First-principles data

TaRh2Au (P4/mmm) | r²SCAN | Re(ε) at 633 nm 24 | Im(ε) at 633 nm 37
TaCoPd (#63) | r²SCAN | Re(ε) at 633 nm 9.7 | Im(ε) at 633 nm 28
Zr₂TiN₃ (#139) | r²SCAN | Re(ε) at 633 nm -12 | Im(ε) at 633 nm 3.5
VCoRuZn (#216) | r²SCAN | Re(ε) at 633 nm 11 | Im(ε) at 633 nm 49